DFT results

Calculations on SrIn2Ga in Amm2 with DFT (r2SCAN) yield an absorption of a small sphere in water (400 to 700 nm) of 11 μm²/μm³ and an absorption of a small sphere in water (700 to 1350 nm) of 4.4 μm²/μm³. With DFT (r2SCAN), we obtain for LaCu₂Au in Cmcm, orthorhombic a states at Fermi level with spin-orbit coupling of 0.50 per eV per atom. Calculations on Hf₄CoAg in F4̄3m, cubic (double counting: fixed, bands: r2scan, kelvin: 600) with r2SCAN+DMFT at 600 K with a fixed double counting, paramagnetic yield a paramagnet's gap by DMFT of 0.0 eV, a mass enhancement by DMFT of 1.03, an electronic heat capacity coefficient γ by DMFT, per formula unit of 14.4 mJ/(mol K²), a lasting local moment by DMFT of 0.06 μB and an instantaneous local moment by DMFT of 1.39 μB. Calculations on a nitrogen-site vacancy in YAl₇N₈ in Cm, monoclinic (2a site (0.7, 0, 0.01), most favorable growth conditions for the defect) with r2SCAN with HSE06 band edges (remark: further charges may be stable) yield a formation energy with Fermi level at valence band top (charge -3) of 16.89 eV.